compound	space group	system	method	remark	result	experiment
CsFe2SnCl8	C2/m	-	r2SCAN+U+rVV10	-	mean Bader charge (Cs) 0.90 e; mean Bader charge (Fe) 1.49 e; mean Bader charge (Sn) 1.39 e; mean Bader charge (Cl) -0.66 e	-
Fe3CoRh12	P4/mmm	-	r2SCAN meta-GGA	-	magnetic moment 0.50 μB/atom	-
Au1 Cu1 S2 Se2	P2_1/m, monoclinic	-	r2SCAN meta-GGA	-	bulk modulus 43 GPa	-
Ca4 Cu1 Zn1	P4/mmm, tetragonal	-	PET-OMat-S (machine-learned potential)	-	formation energy -0.11 eV/atom	-
Cu1 Ge1 Pt2	Cmcm, orthorhombic	-	r2SCAN meta-GGA	-	electrons per atom (filled shells, Ge 4p) 2.7; band centre from the Fermi level (filled shells, Ge 4p) -4.69 eV	-
Ge1 O4 Ti1	P2_1/c, monoclinic	CB electrons	HSE06 + spin-orbit coupling	-	highest power factor over relaxation time (300 K) 5.8 ×10¹⁰ W/(m K² s); highest power factor over relaxation time (600 K) 24 ×10¹⁰ W/(m K² s); highest power factor over relaxation time (900 K) 47 ×10¹⁰ W/(m K² s)	-
Pt5 Ta1	C2/m, monoclinic	-	r2SCAN meta-GGA	-	states at Fermi level with spin-orbit coupling 0.48 per eV per atom; cohesive energy with spin-orbit coupling 6.09 eV/atom	-
GaGeTe	R-3m	As on Te's site	HSE06 hybrid DFT	-	transition level above valence band (0/-1) 0.03 eV; transition level below conduction band (0/-1) 0.87 eV	-
Al3 Pd2 U1	P6/mmm, hexagonal	-	r2SCAN meta-GGA	-	width of hyperbolic range 0.00 eV; mean interband ε2 from 800 to 2500 nm 39	-
Hf1 O4 Sr2	P4_2/ncm, tetragonal	-	r2SCAN meta-GGA	-	highest polar longitudinal frequency 694 cm-1	-
orthorhombic ZnSiN2	Pna21	+1.5% shear strain between [001] and [100]	MS-B86bl	-	electron effective mass 0.33 m_e	-
vacancy-ordered double perovskite rubidium hexabromostannate	-	-	HSE06 hybrid DFT	-	theoretical smallest direct gap 2.574 eV	-
MnSnGeO6	P42nm	-	r2SCAN+U	-	electron mass (in the ab plane) 0.55 m_e	-
Dy2 O5 Ti1	Pnma, orthorhombic	-	r2SCAN meta-GGA	-	static dielectric constant 14.7	Dy2 O5 Ti1 (phase not stated): static permittivity = 19.3 (film, reactively sputtered gate dielectric)
La2FeMoCu2Al10	C2	-	r2SCAN meta-GGA	doubtful	magnetic moment 0.12 μB/atom	-
F2 I2 Pb1 Rb2	I4/mmm, tetragonal	-	r2SCAN+rVV10	-	mean Bader charge (Rb) 0.84 e; mean Bader charge (Pb) 1.35 e; mean Bader charge (I) -0.69 e; mean Bader charge (F) -0.83 e	-
Mn2Co3Si	P63/mmc	(10-13) surface	r2SCAN meta-GGA	-	surface energy 2.18 J/m2	-
Ag2 Al1 F6 Li1	Fm-3m, cubic	-	r2SCAN meta-GGA	-	mean Bader basin volume (Li) 2.9 Å³; mean Bader basin volume (Ag) 17.1 Å³; mean Bader basin volume (Al) 3.0 Å³; mean Bader basin volume (F) 11.8 Å³	-
Ge1 Sn1	Imm2, orthorhombic	-	GGA-PBEsol	-	lowest optical phonon at the zone centre (negative if imaginary) 32.00 cm⁻¹	-
In1 Pd2 Y1	P6_3/mmc, hexagonal	-	r2SCAN meta-GGA	-	width of hyperbolic range 0.00 eV; mean interband ε2 from 800 to 2500 nm 25	-
BN	P-6m2	-	r2SCAN+rVV10	-	lattice constant a 2.502 Å; lattice constant c 6.449 Å; density 2.357 g/cm³; mean distance to the nearest neighbour 1.445 Å; shortest distance from N to its first shell of neighbours 1.445 Å; longest distance from N to its first shell of neighbours 1.445 Å	a = 2.504, c = 6.674 Å (α-BN, graphite type); BN (cubic, F-43m): density = 3.48 g/cm³ (theoretical full density)
amorphous ZrSiO4	-	Y on Zr's site	HSE06 hybrid DFT	this method missed its lab check; a learned potential made the glass	standard deviation over sites of the vertical level above valence band (charge 0 to -1) 0.43 eV	-
Li1 S2 Sb1	C2/c, monoclinic	-	r2SCAN + spin-orbit coupling	The undoped crystal's own electrons and holes change the coefficient by 10 μV/K or more up to 10¹⁸ per cm³ at 600 K and up to 10¹⁹ at 900 K, and the second set's often at heavier doping and lower temperature too. Those values hang on the gap, and on giving electrons and holes the same relaxation time. r2SCAN usually makes a gap too narrow. HSE06 gives these bands a gap of 0.92 eV	undoped conductivity over relaxation time (best conducting, 300 K) 4.9e-05 ×10¹⁸ per Ω m s; undoped conductivity over relaxation time (best conducting, 600 K) 0.038 ×10¹⁸ per Ω m s; undoped conductivity over relaxation time (best conducting, 900 K) 0.44 ×10¹⁸ per Ω m s; undoped conductivity over relaxation time (second, 300 K) 3.1e-05 ×10¹⁸ per Ω m s; undoped conductivity over relaxation time (second, 600 K) 0.027 ×10¹⁸ per Ω m s; undoped conductivity over relaxation time (second, 900 K) 0.33 ×10¹⁸ per Ω m s	-
In1 Sc2 Te4	Cmcm, orthorhombic	-	r2SCAN+rVV10	metallic, and in good metals electrons carry most of the heat	bulk over shear modulus 2.16; longitudinal sound speed 3.67 km/s; transverse sound speed 1.96 km/s; mean sound speed 2.19 km/s; Debye temperature 211 K; minimum lattice thermal conductivity 0.44 W/(m K)	-
As3 Cd2 P1 Sn2(0 0 1)	C2, monoclinic	-	r2SCAN+rVV10	-	surface energy 0.72 J/m2	-
Cd3 Mg1 O4	P-43m, cubic	-	HSE06 hybrid DFT	-	complexity factor of the electrons in HSE06 1; electron mass in HSE06, in the lightest direction 0.25 mₑ; electron mass in HSE06, in the heaviest direction 0.25 mₑ; assured complexity factor of the electrons in HSE06 1; assured density-of-states mass of the electrons in HSE06 0.24 mₑ; least vertical distance from the electrons' band to the next, near its edge, in HSE06, up to 5 eV 4.80 eV	-
BeIBr	Ima2	-	r2SCAN+rVV10	-	electron effective mass 0.71 m_e	-
Ag1 Hg2 I6 Pa1	P-3m1, trigonal	-	r2SCAN+rVV10	-	mean Bader charge (Ag) 0.34 e; mean Bader charge (Hg) -0.01 e; mean Bader charge (Pa) 2.11 e; mean Bader charge (I) -0.41 e	-
Au1 Cu1 Y2	Fm-3m, cubic	-	r2SCAN meta-GGA	metallic, and in good metals electrons carry most of the heat	electronic thermal conductivity by Wiedemann Franz at 300 K (PBEsol) 26 W/(m K); bulk over shear modulus 2.43; longitudinal sound speed 4.01 km/s; transverse sound speed 2.07 km/s; mean sound speed 2.32 km/s; Debye temperature 246 K; minimum lattice thermal conductivity 0.58 W/(m K)	-
In4 Mg1 S7	P-3m1, trigonal	-	r2SCAN+rVV10	-	bulk modulus 43 GPa	-
Ag8 Ga1 Zn2	C2/m, monoclinic	-	r2SCAN meta-GGA	-	nearest neighbours (Ag–Zn) 2.73 Å; nearest neighbours (Ag–Ga) 2.77 Å	-
At1 O6 Pt1 Rb1	P312, trigonal	-	r2SCAN meta-GGA	-	field gradient Vzz (Rb) -7.14 ×10²¹ V/m²; field gradient's asymmetry (Rb) 0.00; quadrupole coupling size (Rb) 23.0 MHz; highest NQR line (Rb) 11.5 MHz; field gradient Vzz (At) 20.8 ×10²¹ V/m²; field gradient's asymmetry (At) 0.00	-